First-principles data

SrCrO$_{4}$ (strontium chromium oxide) (space group I4$_{1}$/a) / r2SCAN / Sr phonon band center: 124 cm^-1 / Cr phonon band center: 447 cm^-1 / O phonon band center: 435 cm^-1